Calculated properties

HSE06 run on BiYO4 (I41/amd, no. 141), -0.8% biaxial strain in the (001) plane finished: calculated electronic band gap = 2.5 eV